| compound | space group | method | remark | result |
|---|---|---|---|---|
| ordered Mg0.5Hg0.25Zn0.25Te | P3m1 | PET-MAD-S 1.6 (machine-learned potential) | - | unit cell volume (8 atoms) 263.2 Å³ |
| SnGaMn6 | P4/mmm | hybrid DFT (HSE06) | not the ground state; doubtful | unit cell volume 144.8 Å³; number of atoms in the cell 8 |
| zinc-blende InSb | F-43m | DFT (PBEsol) | - | unit cell volume (Z = 4) 277.5 Å³; volume per atom 34.69 Å³ |
| La4SiBiN | Cmcm | r2SCAN+rVV10 | - | unit cell volume (Z = 4) 809.2 Å³; volume per atom 28.90 Å³ |
| BaAgZn2 | R3m | r2SCAN+SOC | - | unit cell volume (hexagonal axes, Z = 3) 307.3 Å³ |
| HgGe2S2 | R-3m | PET-OMAD-S (machine-learned potential) | - | unit cell volume (hexagonal axes) 341.5 Å³; number of atoms in the cell 15 |
| CuAu-ordered copper indium diselenide | - | DFT (LDA) | - | unit cell volume (Z = 1) 93.15 Å³ |
| aluminum orthoborate | P6_322 | DFT (r2SCAN) | - | unit cell volume (10 atoms) 80.70 Å³ |
| PbCdO3 | Pnma | DFT (r2SCAN) | - | unit cell volume 267.4 Å³; number of formula units Z 4 |
| PtLa4SeS2 | Imma | DFT (PBEsol) | - | unit cell volume 828.2 Å³; number of formula units Z 4; volume per atom 25.88 Å³ |
| HgPbAg2Br6 | R3 | r2SCAN+rVV10 | - | unit cell volume (hexagonal axes, Z = 3) 881.4 Å³ |
| Ta2WGe6 | C222 | DFT (PBEsol) | - | unit cell volume (18 atoms) 279.4 Å³ |
| In3Gd | Pm-3m | CHGNet 0.3.0 (machine-learned potential) | - | unit cell volume (4 atoms) 102.1 Å³; volume per atom 25.53 Å³ |
| ScLuSe2 | P4/mmm | MS-B86bl | doubtful: the cell isn't fully relaxed | unit cell volume 86.13 Å³; number of atoms in the cell 4 |
| Sr2PCl | Fd-3m | r2SCAN+rVV10 | - | unit cell volume 1896 Å³; number of formula units Z 16 |
| ordered Hg0.25Cd0.75Se | Pmn2_1 | r2SCAN+rVV10 | - | unit cell volume (16 atoms) 457.0 Å³ |
| TiO2 | P3221 | DFT (PBEsol) | - | unit cell volume (9 atoms) 177.5 Å³ |
| AuTlThSe3 | Cmcm | PET-OMat-S (machine-learned potential) | - | unit cell volume (Z = 4) 694.6 Å³ |
| Sn2Pt2VSc | Pmn2_1 | DFT (r2SCAN) | - | unit cell volume 243.2 Å³; number of atoms in the cell 12; volume per atom 20.27 Å³ |
| Sn4CuAu2Co | P3m1 | DFT (PBEsol) | - | unit cell volume 157.4 Å³; number of atoms in the cell 8; volume per atom 19.67 Å³ |
| Ga2IrBa | Cmmm | DFT (PBEsol) | - | unit cell volume 364.3 Å³; number of atoms in the cell 16; volume per atom 22.77 Å³ |
| AlRhLi2O4 | P-3m1 | optB86b-vdW | - | unit cell volume 86.63 Å³; number of atoms in the cell 8; volume per atom 10.83 Å³ |
| CoTlCs2F6 | Fm-3m | r2SCAN+U | - | unit cell volume 769.6 Å³; number of atoms in the cell 40; volume per atom 19.24 Å³ |
| SnIn10Tl2Ge2Te19 | C2 | r2SCAN+rVV10 | - | unit cell volume 2406 Å³; number of formula units Z 2 |
| HgCd3S4 | Pmm2 | PET-OMat-S (machine-learned potential) | - | unit cell volume 210.8 Å³; number of formula units Z 1 |
| BaPt4Al4 | I4/m | DFT (PBEsol) | - | unit cell volume (Z = 2) 351.4 Å³ |
| Al3IrNb2 | P6_3/mmc | DFT (r2SCAN) | - | unit cell volume (Z = 2) 185.4 Å³ |
| CuHf2Ge4 | Cmcm | DFT (r2SCAN) | - | unit cell volume (28 atoms) 471.0 Å³ |
| InNO3 | R3m | DFT (PBE) | - | unit cell volume (hexagonal axes) 268.1 Å³; number of atoms in the cell 15; volume per atom 17.87 Å³ |
| Au2Y2Sr | P4/mbm | DFT (r2SCAN) | - | unit cell volume 270.9 Å³; number of formula units Z 2 |
| HfSnS3Se | Cm | r2SCAN+D3(BJ) | - | unit cell volume (Z = 2) 284.3 Å³ |
| Ta4C2SiGe | P-6m2 | rSCAN | - | unit cell volume (8 atoms) 111.5 Å³; volume per atom 13.94 Å³ |